Calculated properties

When MnIr2O5 [P42/mnm] is calculated with r²SCAN+U, the net moment per formula unit is 3.1 μB. When InGa3Sb4 [P-43m] is calculated with r²SCAN+rVV10, the net moment per formula unit is 0.00 μB. We ran r²SCAN on Bi2NiO6 [Pbcn] and found that its net moment per formula unit is 0.00 μB. We ran r²SCAN on Cs5Mo4AsO16 [P-1] and found that its net moment per formula unit is 0.00 μB. When Pt2HfIn [Fm-3m] is calculated with r²SCAN, the net moment per formula unit is 0.00 μB. When MnFePdNi5 [Amm2] is calculated with r²SCAN (remark: another spin order may be lower), the net moment per formula unit is 10.86 μB. When TaNbMnFe [F-43m] is calculated with r²SCAN, the net moment per formula unit is 0.00 μB. When LiSbO3 [Fddd] is calculated with r²SCAN, the net moment per formula unit is 0.00 μB. We ran r²SCAN+rVV10 on RbTiSe2 [C2/c] (remark: other calculations of this phase find no net moment) and found that its net moment per formula unit is 1.0 μB. When Zn2Si2SbAs3 [C2] is calculated with r²SCANh, the net moment per formula unit is 0.00 μB. We ran r²SCAN+rVV10 on K2Na4Sr12O15 [I4/mmm] and found that its net moment per formula unit is 0.00 μB. We ran r²SCAN on YbZr(PO4)2 [C2] and found that its net moment per formula unit is 0.30 μB.